* intermetallic NdAgPb(0001) surface in P6<sub>3</sub>mc, #186, Nd termination above Pb: r²SCAN work function 2.91 eV